r2SCAN predicts that Ni2VSn [I4/mmm, #139] has a unit cell volume of 217.9 Å³, a number of atoms in the cell of 16 and a volume per atom of 13.62 Å³.
r2SCAN predicts that monoclinic HfO2 [P21/c] has a unit cell volume (12 atoms) of 138.4 Å³.
r2SCAN+rVV10 gives Tl2ReTcS4 [R-3, #148] a unit cell volume (hexagonal axes, 144 atoms) of 3273 Å³ and a volume per atom of 22.73 Å³.
PBEsol gives Ga2TaNbO8 [Cm] a unit cell volume of 298.8 Å³ and a number of formula units Z of 2.
r2SCAN predicts that TaO2I [Cmcm] has a unit cell volume of 315.5 Å³ and a number of formula units Z of 4.
r2SCAN+rVV10 predicts that LiLaBi2 [P4/nmm, #129] has a unit cell volume (8 atoms) of 225.9 Å³.
SevenNet-l3i5 (machine-learned potential) predicts that K2CaPbO4 [P2/m, #10] has a unit cell volume of 130.9 Å³, a number of formula units Z of 1 and a volume per atom of 16.36 Å³.
PBEsol gives Ga3AlN4 [Cm, #8] a unit cell volume of 178.2 Å³, a number of formula units Z of 2 and a volume per atom of 11.14 Å³.
r2SCAN gives Sr7Tl6Br2 [I4/mmm, #139] a unit cell volume (Z = 2) of 988.5 Å³.
PBEsol gives PtNiSi [F-43m] a unit cell volume of 164.9 Å³ and a number of atoms in the cell of 12.
r2SCAN predicts that Sc4GaTe2Se [P2/m, #10] has a unit cell volume of 186.0 Å³ and a number of atoms in the cell of 8.
PBEsol gives InAl2N2P [P3m1, #156] a unit cell volume (6 atoms) of 91.03 Å³.
MACE-MPA-0 (machine-learned potential) gives Pb2ZrSiO6 [P4mm, #99] a unit cell volume of 130.1 Å³ and a number of atoms in the cell of 10.
MACE-MPA-0 (machine-learned potential) gives Sn7S5SeTe [R3m, #160] a unit cell volume (hexagonal axes, Z = 3) of 1114 Å³.
PBEsol gives HfZrO4 [Cmmm] a unit cell volume (12 atoms) of 151.1 Å³.
HSE06 predicts that Hf3Ti3CoSb2 [P-62m, #189] has a unit cell volume (9 atoms) of 169.5 Å³.
r2SCAN predicts that ZrFeRhIn [F-43m, #216] has a unit cell volume (Z = 4) of 256.8 Å³.
r2SCAN gives CaMgO2 [P4/n] a unit cell volume (80 atoms) of 960.8 Å³.
r2SCAN gives MgScZr [P4/nmm, #129] a unit cell volume of 140.4 Å³, a number of formula units Z of 2 and a volume per atom of 23.39 Å³.
r2SCAN gives HfTa5Al2 [P-4m2, #115] a unit cell volume (Z = 1) of 142.5 Å³ and a volume per atom of 17.81 Å³.
r2SCAN+rVV10 predicts that Cs2Zn5O6 [P-4m2, #115] has a unit cell volume (Z = 1) of 194.0 Å³.
HSE06 gives NaAuC2 [P4/mmm] a unit cell volume (4 atoms) of 75.09 Å³.
rev-vdW-DF2 predicts that CsAu2Cl3 [Cmcm, #63] (remark: doubtful: it relaxed to a cell whose proportions differ from the given one's by over 8%) has a unit cell volume of 708.1 Å³, a number of atoms in the cell of 24 and a volume per atom of 29.50 Å³.
optB88-vdW gives ScTaIr2 [Cmmm] a unit cell volume (8 atoms) of 132.2 Å³.
r2SCAN gives Hg2Zn3Se3Te2 [Cm] a unit cell volume (20 atoms) of 550.5 Å³.
r2SCAN predicts that Y4BiP2Se [P2/m, #10] has a unit cell volume (Z = 1) of 201.7 Å³.
r2SCAN gives Ca2Ni4GaSi3 [P-4m2] a unit cell volume of 152.7 Å³, a number of formula units Z of 1 and a volume per atom of 15.27 Å³.
rev-vdW-DF2 predicts that tetradymite-type Sb2Te2Se has a unit cell volume (hexagonal axes, 15 atoms) of 463.6 Å³ and a volume per atom of 30.91 Å³.
rev-vdW-DF2 gives MoF6 [P-31m] (remark: doubtful: two programs disagree under rev-vdW-DF2) a unit cell volume of 104.2 Å³, a number of atoms in the cell of 7 and a volume per atom of 14.89 Å³.
r2SCAN predicts that zincblende MgSe [F-43m, #216] has a unit cell volume of 209.4 Å³ and a number of atoms in the cell of 8.
r2SCAN gives BaHfSnTe5 [P1, #1] a unit cell volume (72 atoms) of 2598 Å³.
HSEsol predicts that Sc5SeS4 [Immm] has a unit cell volume of 349.6 Å³, a number of formula units Z of 2 and a volume per atom of 17.48 Å³.